DFT results

r²SCAN predicts that AuCr2HS4 (P-6m2) has a formation energy relative to the convex hull of 26 meV atom⁻¹, an E_coh per atom of 3.79 eV/atom, a mass per unit volume of 5.08 g cm⁻³ and a formation energy E_f calculated with spin–orbit coupling (SOC) of -0.713 eV/atom.

r²SCAN predicts that Ca2LaRuO6 (P-1, triclinic) has a formation energy relative to the convex hull of 0.0 meV atom⁻¹, an E_coh per atom of 5.86 eV/atom and a mass per unit volume of 5.21 g cm⁻³.

r2SCAN+rVV10 predicts that CsK2Ag3P2 (R-3m, rhombohedral) has a formation energy relative to the convex hull of 0.0 meV atom⁻¹, an E_coh per atom of 2.82 eV/atom and a mass per unit volume of 4.60 g cm⁻³.

r²SCAN gives Na3B5O8S (P21/c, monoclinic) a formation energy relative to the convex hull of 3 meV atom⁻¹, an E_coh per atom of 5.87 eV/atom and a mass per unit volume of 2.41 g cm⁻³.

Experimentally, WCl4 (orthorhombic) has a density of 4.624 g/cm³. r2SCAN+U+rVV10 gives WCl4 (P-1, triclinic) a formation energy relative to the convex hull of 31 meV atom⁻¹ and a mass per unit volume of 4.39 g cm⁻³.

r2SCAN+rVV10 predicts that K2Ge3Te5 (C2/m, monoclinic) has a formation energy relative to the convex hull of 45 meV atom⁻¹, an E_coh per atom of 3.09 eV/atom, a mass per unit volume of 4.67 g cm⁻³ and a formation energy E_f calculated with spin–orbit coupling (SOC) of -0.434 eV/atom.

r2SCAN+rVV10 gives WMoSe4 (P-6m2, hexagonal) a formation energy relative to the convex hull of 3 meV atom⁻¹, an E_coh per atom of 4.88 eV/atom, a mass per unit volume of 7.97 g cm⁻³ and a formation energy E_f calculated with spin–orbit coupling (SOC) of -0.669 eV/atom.

r2SCAN+rVV10 predicts that C12H8FeN2 (P21/m, monoclinic) has a formation energy relative to the convex hull of 291 meV atom⁻¹, an E_coh per atom of 5.33 eV/atom and a mass per unit volume of 1.73 g cm⁻³.

r2SCAN+U gives RbPb2NpI8 (P2/m, monoclinic) a formation energy relative to the convex hull of 56 meV atom⁻¹ and a mass per unit volume of 5.08 g cm⁻³.

r2SCAN+rVV10 gives K2YGaBr6 (R3, rhombohedral) a formation energy relative to the convex hull of 78 meV atom⁻¹, an E_coh per atom of 3.55 eV/atom and a mass per unit volume of 3.39 g cm⁻³.

r²SCAN gives TlIO2F2 (Pca21, orthorhombic) a formation energy relative to the convex hull of 0.0 meV atom⁻¹, an E_coh per atom of 2.95 eV/atom, a mass per unit volume of 5.91 g cm⁻³ and a formation energy E_f calculated with spin–orbit coupling (SOC) of -1.109 eV/atom.

r2SCAN+U predicts that Sr3MnFeO7 (I4mm, tetragonal) has a formation energy relative to the convex hull of 12 meV atom⁻¹ and a mass per unit volume of 5.48 g cm⁻³.